Compound  Symmetry  Method  Remark  Result
CaF6VZn  #149  r²SCAN  -  volume of the conventional unit cell 119.0 Å³; number of atoms in the cell 9
GdOPZn  #166  MACE-MPA-0 (machine-learned potential)  -  volume of the conventional unit cell (hexagonal axes, Z = 6) 410.9 Å³
BiIn7O28V8  #5  r²SCAN  -  volume of the conventional unit cell 1193 Å³; number of atoms in the cell 88
perovskite BaS3Zr  -  PBEsol  -  volume of the conventional unit cell (20 atoms) 488.9 Å³
CGaMn4  #97  PBEsol  not the ground state; doubtful  volume of the conventional unit cell (12 atoms) 119.8 Å³
Au2Ir2Te5  #11  r²SCAN+rVV10  -  volume of the conventional unit cell (Z = 4) 852.8 Å³
AlAs3In2  #9  PBE  -  volume of the conventional unit cell (24 atoms) 656.4 Å³
CuGe2PdSr  #119  PET-OMAD-S (machine-learned potential)  -  volume of the conventional unit cell 187.3 Å³; number of formula units Z 2
Cl6IrMgRb  #149  HSE06  -  volume of the conventional unit cell (9 atoms) 258.5 Å³
BP  Fmm2  GFN1-xTB (tight binding)  -  volume of the conventional unit cell (Z = 4) 128.4 Å³; volume per atom 16.05 Å³
MgSe2Zn  #160  r²SCAN+rVV10  -  volume of the conventional unit cell (hexagonal axes) 290.5 Å³; number of atoms in the cell 12
D022 Al3V  #139  PET-OMat-S (machine-learned potential)  -  volume of the conventional unit cell (Z = 2) 117.7 Å³
In2S5  #12  HSE06+D3  -  volume of the conventional unit cell 348.2 Å³; number of formula units Z 2
Hf2Nb3S12V3  #1  HSE06  -  volume of the conventional unit cell (Z = 1) 406.8 Å³
scrutinyite-type O2Sn  -  rigid-ion Morse (force field)  -  volume of the conventional unit cell (Z = 4) 142.1 Å³
CN2Ti2V  #44  PET-OMAD-S (machine-learned potential)  -  volume of the conventional unit cell 110.0 Å³; number of atoms in the cell 12
KSbTe2  C2/c  vdW-DF-cx  -  volume of the conventional unit cell 611.5 Å³; number of formula units Z 4
C9H6IN  #14  r²SCAN+rVV10  -  volume of the conventional unit cell 780.6 Å³; number of formula units Z 4; volume per atom 11.48 Å³
BiSb3SeTe5  #160  PET-MAD-S 1.6+D3(BJ) (machine-learned potential)  -  volume of the conventional unit cell (hexagonal axes, 30 atoms) 967.2 Å³; volume per atom 32.24 Å³
C3NbTa2  #187  PBEsol  -  volume of the conventional unit cell 155.0 Å³; number of formula units Z 2; volume per atom 12.92 Å³
O2SnZn  #14  HSE06  -  volume of the conventional unit cell (16 atoms) 271.0 Å³
HgMn2Sb2  #139  r²SCAN  -  volume of the conventional unit cell (Z = 2) 354.7 Å³; volume per atom 35.47 Å³
Au2LiP2Yb  #164  r²SCAN+rVV10  -  volume of the conventional unit cell 108.2 Å³; number of formula units Z 1
Cs2ThPuS4  P2/m  r²SCAN+rVV10  -  volume of the conventional unit cell 243.7 Å³; number of formula units Z 1